formula  space group  method  result
parakeldyshite (Na2ZrSi2O7)  -  DFT (r2SCAN)  rms displacement at 298 K (Si, a) 0.067 Å; rms displacement at 298 K (Si, b) 0.068 Å; rms displacement at 298 K (Si, c) 0.069 Å; rms displacement at 298 K (O, a) 0.098 Å; rms displacement at 298 K (O, b) 0.094 Å; rms displacement at 298 K (O, c) 0.096 Å
Au3SnP7  P21/m  DFT (r2SCAN)  rms displacement at 298 K (Au, a) 0.090 Å; rms displacement at 298 K (Au, b) 0.120 Å; rms displacement at 298 K (Au, c) 0.087 Å; rms displacement at 298 K (Sn, a) 0.083 Å; rms displacement at 298 K (Sn, b) 0.085 Å; rms displacement at 298 K (Sn, c) 0.083 Å